* CuAlCr2Se6 [R3]: DFT (PBEsol) volume of the conventional unit cell (hexagonal axes) 568.7 Å³, number of atoms in the cell 30
* scandium nickel platinum selenide Sc4Ni3PtSe14 [R-3m]: DFT (r2SCAN) cell volume (hexagonal axes) 1383 Å³, number of atoms in the cell 66
* cadmium zinc sulfide Cd4ZnS5 [I-4]: DFT (r2SCAN) unit cell volume 481.6 Å³, number of atoms in the cell 20
* cadmium hafnium oxide CdHfO3 [R3c]: vdW-DF2 unit-cell volume (hexagonal axes) 412.0 Å³, number of formula units Z 6, volume per atom 13.73 Å³
* TaTeSe [Cm]: r²SCAN+D4 volume of the unit cell (18 atoms) 445.3 Å³, volume per atom 24.74 Å³
* intermetallic CaLuPt2 [Fm-3m]: DFT (r2SCAN) cell volume V 320.3 Å³, number of atoms in the cell 16
* tungsten molybdenum oxide WMo3O12 [Pm]: rVV10 cell volume V 206.3 Å³, number of formula units Z 1
* lutetium chromium fluoride LuCrF5 [P4/m]: r²SCAN+U volume of the unit cell 138.3 Å³, number of formula units Z 1, volume per atom 19.76 Å³
* C22H18Br4O4 [C2/m]: r²SCAN+rVV10 conventional cell volume 1038 Å³, number of atoms in the cell 96, volume per atom 10.81 Å³
* bismuth selenide Bi2Se3 [R-3c]: hybrid DFT (HSE06) conventional cell volume (hexagonal axes) 944.5 Å³, number of formula units Z 6
* Pd4Ni2Pt3 [Fmm2]: HISS (remark: doubtful) conventional cell volume 519.2 Å³, number of atoms in the cell 36
* RuCu8 [I4/mmm]: DFT (r2SCAN) unit cell volume 211.7 Å³, number of formula units Z 2
* intermetallic AgSn2 [P6/mmm]: DFT (PBE) unit cell volume 74.21 Å³, number of atoms in the cell 3, volume per atom 24.74 Å³
* intermetallic TiPt4Zn3 [Pmma]: DFT (r2SCAN) unit cell volume (16 atoms) 232.0 Å³, volume per atom 14.50 Å³
* Si9CO20 [I-4]: PBE0 cell volume (60 atoms) 841.2 Å³
* intermetallic LuTl3 [Pm-3m]: SevenNet-l3i5 (machine-learned potential) unit-cell volume 107.9 Å³, number of atoms in the cell 4